triclinic Bi3InO16Ta4 (space group P1, no. 1) by hybrid DFT (HSE06) → unit cell volume 316.1 Å³, number of formula units Z 1
trigonal HfPt2S3Se3 (space group P3m1, no. 156) by vdW-DF3-opt2 → unit cell volume 185.6 Å³, number of formula units Z 1, volume per atom 20.62 Å³
hexagonal Ag2Au3Ba (space group P6/mmm, no. 191) by DFT (r2SCAN) → unit cell volume 133.6 Å³, number of formula units Z 1, volume per atom 22.26 Å³
cubic K7LiSi8 (space group Pa-3, no. 205) by r2SCAN+rVV10 → unit cell volume 1907 Å³, number of formula units Z 4